| Formula | Symmetry | Functional | Result |
|---|---|---|---|
| ZrWO5 | #12 | r²SCAN+rVV10 | calculated least direct gap 2.46 eV |
| BaAg4Br6 | #121 | HSE | calculated least direct gap 3.06 eV; calculated band gap with spin-orbit coupling 3.01 eV |